At the DFT-PBEsol level, a Ni dopant on a Co site (next to 4 Co, 4 Cu and 4 Fe) in tetragonal Fe2Co3Cu3 (P-4m2, tetragonal) (16.7% Ni) shows a N(E) within ~0.4 eV of EF of 0.831 states/eV per atom, a spin polarization near the Fermi level of -58.36 %, a M_tot per cell of 19.25 Bohr magnetons and a maximum local spin moment of 2.663 Bohr magnetons.
According to DFT-PBEsol, orthorhombic SrEuIr4Ge4 (Cmmm, orthorhombic) has a V/N of 18 Å³ per atom.
At the r2SCAN with HSE06 band edges level, a N dopant on an O site in orthorhombic Th2O(PO4)2 (dithorium oxide phosphate) (Cmce, orthorhombic) (site 16g at 0.17 0.18 0.42) shows a PL FWHM (300 K, electron capture, initial charge 0) of 0.79 eV.
According to r2SCAN+U, orthorhombic Sr2CoInO5 (Cmc2_1, orthorhombic) has a formation energy of -2.3 eV atom⁻¹.
According to DFT-r2SCAN, the 119Sn nuclear gamma resonance (NGR) spectrum of tetragonal Ni5PtSn2 (I4/mmm, tetragonal) has an isomer shift at Sn nuclei (CaSnO3 or SnO2 standard) of 1.39 mm/s, a quadrupole splitting ΔEQ of Sn of -0.04 mm/s, a zz component of the Sn electric-field-gradient tensor in its principal axis system of 0.49 ×10²¹ V/m² and a (Vxx − Vyy)/Vzz at the Sn site of 0.41.
According to r2SCAN+rVV10, amorphous Sb-S-Ge (37 at.% S and 8 at.% Ge, balance Sb) (remark: a learned potential made the glass) has a mass density of 4.84 g/cc.
According to r2SCAN shifted to the HSE06 gap, InRuO4 (P2/c) has a theoretical optical absorption onset relative to Eg of 0.09 eV, a direct optical absorption onset E_onset at 10 μm⁻¹ of 2.61 eV, an α_direct at λ = 589 nm of 0.00 per μm and an ideal solar cell efficiency for a 0.5 μm thick absorber with direct absorption only of 15.6 %.
According to r2SCAN+rVV10, orthorhombic TlZnPuTe3 (Cmcm, orthorhombic) has a net magnetic moment μ of 0.8 μB per atom.
At the DFT-HSE06 level, monoclinic TlAsH4 (C2, monoclinic) (remark: doubtful) shows a harmonic average of the effective mass of holes over crystal directions of 0.469 mₑ.
At the DFT-r2SCAN level, tetragonal TiNb5Sn2 (P-4m2, tetragonal) shows a net magnetic moment μ of 0.0 μB per atom.
According to r2SCAN+rVV10, nickel(111) deposited on tantalum pentoxide (110) (B-type pentoxide structure) (remark: this method failed a lab check: a work of adhesion's change between two substrates) has a work of separation of 1.41 J/m2, a metal–substrate work of adhesion Wa (not exceeding 2σ_metal) of 1.41 J/m2 and a θc of 115 °.
At the DFT-PBEsol level, trigonal Mg3Se2Te (P3m1, trigonal) shows a harmonic average of the effective mass of holes over crystal directions of 0.465 mₑ.
At the DFT-r2SCAN level, hexagonal Dy2Co2I (P6_3/mmc, hexagonal) (remark: 4f moments left out; the magnetic order is undecided) shows a net magnetic moment μ of 0.6 μB per atom.
At the DFT-r2SCAN level, tetragonal Ag16InB15Se32 (I-4, tetragonal) shows a r2SCAN full-QHA average linear CTE at 300 K of 7.3 10⁻⁶/K and a proportion of the positive part of the thermal expansion coefficient α at 300 K cancelled by phonons with Grüneisen parameter γ < 0, from the r2SCAN functional of 19 %.
According to DFT-r2SCAN, rhombohedral CuGaSi2O6 (R3, rhombohedral) has a theoretical bandgap of 0.7 eV.
According to DFT-r2SCAN, CaGeIrO6 (P-31c) has a paramagnetic Curie temperature θp of -354 K.